Within vdW-DF-cx, Ba₄CuZn (#123) is found to have a volume of the unit cell (Z = 1) of 231.5 Å³.
Within TPSS, ThO2 (Fm-3m) is found to have a volume of the unit cell of 176.4 Å³ and a number of formula units Z of 4.
Within DFT-PBEsol, Y₄InGa₃Al₈ (#139) is found to have a volume of the unit cell of 611.4 Å³ and a number of formula units Z of 2.
Ga5PAs2Sb2 (Cm) was studied in DFT (LDA), where its volume of the unit cell equals 475.2 Å³, its number of atoms in the cell equals 20 and its volume per atom equals 23.76 Å³.
Within DFT-PBEsol, TiS (P-6m2) is found to have a volume of the unit cell of 28.64 Å³ and a number of formula units Z of 1.
PbCd₃Se₂Te₂ (#38) was studied in DFT-r2SCAN, where its volume of the unit cell (Z = 2) equals 522.9 Å³.
Cr₃Ru₃P₂ (#6) was studied in DFT-PBEsol, where its volume of the unit cell (8 atoms) equals 99.46 Å³.
PtNiCu₂Al₄ (#47) was studied in DFT-PBE, where its volume of the unit cell (8 atoms) equals 107.5 Å³.
K₂BaMnV₂O₈ (#164) was studied in MACE-MPA-0 (machine-learned potential), where its volume of the unit cell (14 atoms) equals 218.6 Å³ and its volume per atom equals 15.61 Å³.
Within DFT-r2SCAN, Mn₃Al₃SiGe₂ (#42) is found to have a volume of the unit cell of 448.4 Å³, a number of formula units Z of 4 and a volume per atom of 12.46 Å³.
AgInSn₂ (#187) was studied in DFT (LDA), where its volume of the unit cell (8 atoms) equals 198.8 Å³.
La₂Pd₂O₇ (#227) was studied in DFT-HSE06, where its volume of the unit cell equals 1140 Å³, its number of atoms in the cell equals 88 and its volume per atom equals 12.96 Å³.
Sr₂HfNbO₆ (#87) was studied in DFT-r2SCAN, where its volume of the unit cell (Z = 2) equals 267.2 Å³.
ordered Hf₀.₇₅Zr₀.₂₅O₂ (#8) was studied in DFT-PBEsol, where its volume of the unit cell (48 atoms) equals 467.4 Å³ and its volume per atom equals 9.737 Å³.
SbTe (#164) was studied in optB86b-vdW, where its volume of the unit cell (12 atoms) equals 387.1 Å³ and its volume per atom equals 32.26 Å³.
Ba₄Sc₃UO₁₂ (#229) was studied in DFT-r2SCAN, where its volume of the unit cell (40 atoms) equals 594.4 Å³.
MnP-type palladium monosilicide was studied in DFT-r2SCAN, where its volume of the unit cell equals 118.3 Å³, its number of atoms in the cell equals 8 and its volume per atom equals 14.79 Å³.
Within DFT-r2SCAN, RbKS (#129) is found to have a volume of the unit cell (Z = 2) of 202.7 Å³.
Within PBE+U, NaFeBO₃ (#15) is found to have a volume of the unit cell (Z = 4) of 260.6 Å³.
Within DFT-PBEsol, Mg₂NbPd₃ (#123) is found to have a volume of the unit cell (6 atoms) of 93.21 Å³.
Tl₃SiF₇ (#127) was studied in DFT-r2SCAN, where its volume of the unit cell (Z = 2) equals 361.1 Å³.
chalcopyrite copper aluminium diselenide was studied in DFT-r2SCAN, where its volume of the unit cell (Z = 4) equals 345.8 Å³.
Pd₃Ag (#139) was studied in PET-OMAD-S (machine-learned potential), where its volume of the unit cell (8 atoms) equals 120.1 Å³.
Within DFT (LDA), Zr₂CS₂ (#139) is found to have a volume of the unit cell (Z = 2) of 196.5 Å³ and a volume per atom of 19.65 Å³.